Simulation summary

According to r²SCAN+rVV10, orthorhombic La2U2Se9 (space group Pmma) has a colour CIELAB (L*) of 62, a colour CIELAB (a*) of 5, a colour CIELAB (b*) of 0.00 and a colour CIELAB (C*) of 5.
At the r2SCAN meta-GGA level, orthorhombic Y2Ni4Sn3 (space group Cmce) shows a colour CIELAB (L*) of 74, a colour CIELAB (a*) of 2, a colour CIELAB (b*) of 2 and a colour CIELAB (C*) of 3.
At the r2SCAN meta-GGA level, SrRh3B2 (space group P6/mmm) shows a colour CIELAB (L*) of 75, a colour CIELAB (a*) of 0.00, a colour CIELAB (b*) of 10 and a colour CIELAB (C*) of 10.
At the r2SCAN meta-GGA level, CaRuO3 (space group R-3c) shows a colour CIELAB (L*) of 54, a colour CIELAB (a*) of -2, a colour CIELAB (b*) of -7 and a colour CIELAB (C*) of 7.
According to r2SCAN meta-GGA, tetragonal La2PtAuAl6 (space group P4mm) has a colour CIELAB (L*) of 79, a colour CIELAB (a*) of 2, a colour CIELAB (b*) of 3 and a colour CIELAB (C*) of 4.
According to r2SCAN meta-GGA, orthorhombic NbPt5Al4 (space group Pmmm) has a colour CIELAB (L*) of 79, a colour CIELAB (a*) of 3, a colour CIELAB (b*) of 8 and a colour CIELAB (C*) of 9.
At the r2SCAN meta-GGA level, tetragonal PdAgAl2 (space group P4/mmm) shows a colour CIELAB (L*) of 80, a colour CIELAB (a*) of -1, a colour CIELAB (b*) of 0.00 and a colour CIELAB (C*) of 1.
At the r2SCAN meta-GGA level, La2Pd5Ga3 (space group Ibam) shows a colour CIELAB (L*) of 77, a colour CIELAB (a*) of 3, a colour CIELAB (b*) of 2 and a colour CIELAB (C*) of 3.